formula; space group; functional; remark; heat of formation [eV per atom]
Na₅BaTaP₄; No. 9; r2SCAN+rVV10; -; -0.73
BaSc₂Pt₉; No. 166; DFT (r2SCAN); -; -0.79
Sr3FeVReO9; P63mc; DFT (r2SCAN); -; -2.59
La₃YP₄; No. 13; r2SCAN+rVV10; -; -1.82
NaCdBi; No. 216; DFT (PBEsol); -; -0.20
ordered Na₁.₅Li₀.₅CeS₃; No. 12; DFT (r2SCAN); -; -1.79
Mg₃CdPbSeTe₄; No. 8; DFT (PBEsol); -; -0.63
calcium ferrite-type SrIn₂O₄; -; rVV10; -; -2.15
ordered In₀.₇₅Ga₀.₂₅P; No. 115; hybrid DFT (HSE06); -; -0.36
VNbW₂C₂; No. 6; DFT (PBEsol); -; -0.34
Ca3La2Au2; C2/m; DFT (r2SCAN); -; -0.51
LaRh3Cu2; P6/mmm; DFT (r2SCAN); -; -0.35
FeCo2Al4; I4/mmm; DFT (r2SCAN); doubtful; -0.36
NdNbO4; P2/c; r2SCANh; -; -3.42
Ti₆ON₂; No. 58; DFT (r2SCAN); -; -1.62
HfPt₇; No. 225; DFT (r2SCAN); -; -0.54
PbCdSTe; No. 160; hybrid DFT (HSE06); -; -0.47
Rb₃VSe₃S; No. 62; r2SCAN+rVV10; -; -1.31
thermessaite (K₂Al(SO₄)F₃); -; DFT (r2SCAN); -; -2.73
ZrSnF₆; No. 13; DFT (r2SCAN); -; -3.45
Fe2Si7GeAs3P5; P1; r2SCAN+rVV10; doubtful: it includes the strain energy of another functional's geometry; -0.19
CaScMo₂O₈; No. 82; r2SCAN+U; -; -2.68
La₂Ni₂Te; No. 187; r2SCAN+rVV10; -; -0.85
Fe₄Ga₃Si; No. 229; RPA@PBEsol; doubtful: it includes the strain energy of another functional's geometry; -0.11